Computed values

monoclinic CdTe6Zn5 (Cm, #8); r2SCAN; cell volume: 711.0 Å³; number of atoms in the cell: 24
rhombohedral MnMo6Se8 (R-3, #148); PBEsol; cell volume (hexagonal axes, Z = 3): 867.5 Å³
monoclinic Sb4V (C2/c, #15); rMS-RPBEl (remark: doubtful: it relaxed to a cell whose proportions differ from the given one's by over 8%); unit cell volume (Z = 4): 574.2 Å³
rhombohedral CaLi4P2 (R-3m, #166); PBEsol; unit-cell volume (hexagonal axes): 339.6 Å³; number of formula units Z: 3; volume per atom: 16.17 Å³
defect chalcopyrite Al2CdSe4 (I-4, #82); LDA; cell volume V (Z = 2): 340.4 Å³
rhombohedral CPbSiSn (R3m, #160); r2SCAN+rVV10; unit cell volume (hexagonal axes): 238.6 Å³; number of atoms in the cell: 12; volume per atom: 19.89 Å³
Na3VCl6 (P-31c); PBE; cell volume V: 509.2 Å³; number of atoms in the cell: 20
tetragonal Al2FrSbTe2 (P-4m2, #115); r2SCAN+D4; volume of the unit cell (6 atoms): 208.6 Å³
monoclinic Hf5N6Nb (C2/m, #12); SevenNet-0 (machine-learned potential); unit cell volume: 279.1 Å³; number of formula units Z: 2; volume per atom: 11.63 Å³
tetragonal CMg2SbY (P4/mmm, #123); SCAN; volume of the conventional unit cell: 97.14 Å³; number of formula units Z: 1
orthorhombic BiSnTi6 (Amm2, #38); r2SCAN; volume of the unit cell: 297.0 Å³; number of formula units Z: 2
monoclinic B16PoSe15 (Cm, #8); r2SCAN+D4; cell volume (64 atoms): 1076 Å³; volume per atom: 16.82 Å³